Simulation summary

GaSe2 (P-1); r²SCAN+D4; volumetric mass density 4.87 g/cc; energy above the convex hull of competing phases 89 meV/atom
ZrAu2 (I4/mmm, tetragonal); r2SCAN; volumetric mass density 14.32 g/cc; energy above the convex hull of competing phases -36 meV/atom; cohesive energy per atom 4.82 eV/atom; total density of states (TDOS) at EF 0.34 per eV per atom